Within DFT (PBEsol), Ac4N2Se3 (space group C2/m) is found to have an average volume per atom of 27.4 Å^3/atom.